Simulation summary

ZnSiN2 (R3m, no. 160), Zn(i)^0 defect, 28-atom host supercell by HSE06+D3(BJ) => calculated largest energy gap near the Fermi level 2.494 eV, calculated E_LUMO − E_HOMO 2.494 eV
CaFeCmO4 (Cmc21) by r2SCAN+U => net magnetic moment 0.00 μB per formula unit